Simulation summary

Calculations on Ni3IrTi4 (R-3m, No. 166) (+0.8% biaxial strain parallel to (0001)) with GGA-PBEsol yield an atomic volume of 13.6 A^3/atom.

With r²SCAN, we obtain for La6NiGe2S14 (P3) (at 300 K) a 100 × F_cubic/F_harmonic at classical thermal displacements of 17, a 4ph percentage of the scattering rate of heat-carrying modes of 4 and a coherences' conductivity κC as a percentage of total lattice thermal conductivity of 13.